{"compound": "CoMnO6Sr2", "space_group": "I4/mmm", "method": "r2SCAN", "magnetic ordering (Curie) temperature [K]": 347, "mean-field ordering temperature [K]": 526, "paramagnetic Curie–Weiss temperature [K]": 508, "bandwidth of spin-wave excitations [meV]": 161}
{"compound": "Sc8PtZn2", "space_group": "C2/m", "method": "r2SCAN", "magnetic ordering (Curie) temperature [K]": 43, "mean-field ordering temperature [K]": 73, "paramagnetic Curie–Weiss temperature [K]": 69, "bandwidth of spin-wave excitations [meV]": 172}